First-principles data

ScRhSnAl<sub>4</sub> (No. 123) by HSE06 → unit cell volume (7 atoms) 124.6 Å³, volume per atom 17.80 Å³
ScInTe<sub>3</sub> (No. 36) by r2SCAN+rVV10 → cell volume (20 atoms) 660.2 Å³, volume per atom 33.01 Å³
Mg<sub>3</sub>GeO<sub>4</sub> (No. 12) by rev-vdW-DF2 → conventional cell volume (32 atoms) 389.9 Å³, volume per atom 12.18 Å³
Ir3PtAl4 (Pmmm) by HSE06 → unit cell volume (Z = 1) 108.8 Å³, volume per atom 13.61 Å³
La<sub>2</sub>PtPd<sub>2</sub> (No. 71) by PBEsol → cell volume (10 atoms) 220.9 Å³
EuFeC<sub>2</sub> (No. 38) by r²SCAN → cell volume V 108.2 Å³, number of atoms in the cell 8, volume per atom 13.53 Å³
Ag<sub>4</sub>Bi<sub>4</sub>Se<sub>7</sub>S (No. 160) by PBEsol → volume of the unit cell (hexagonal axes, 48 atoms) 1126 Å³
Ag2ThF6 (Immm) by r²SCAN → unit cell volume 282.8 Å³, number of atoms in the cell 18
Cu<sub>2</sub>Mn<sub>2</sub>AsSb (No. 99) by MACE-MPA-0 (machine-learned potential) (remark: not the ground state) → volume of the unit cell 96.66 Å³, number of atoms in the cell 6, volume per atom 16.11 Å³
NaHg<sub>2</sub> (No. 227) by PBEsol → volume of the conventional unit cell (Z = 8) 603.5 Å³
MgCdTe<sub>2</sub> (No. 160) by PBEsol → conventional cell volume (hexagonal axes, 12 atoms) 405.5 Å³
K<sub>2</sub>Zn<sub>2</sub>ZrS<sub>5</sub> (No. 12) by r²SCAN → conventional cell volume (Z = 2) 470.4 Å³
Ni2Ge (P-62m) by PBEsol → unit cell volume 104.0 Å³, number of formula units Z 3, volume per atom 11.56 Å³
LiNi<sub>3</sub>Al<sub>4</sub> (No. 123) by r²SCAN → cell volume V (Z = 1) 99.04 Å³
Cu<sub>2</sub>MgGeS<sub>2</sub>Se<sub>2</sub> (No. 5) by HSE06 → volume of the unit cell (Z = 2) 337.4 Å³, volume per atom 21.09 Å³
Hf<sub>3</sub>Si<sub>3</sub>N<sub>8</sub> (No. 174) by PBE → cell volume (14 atoms) 192.2 Å³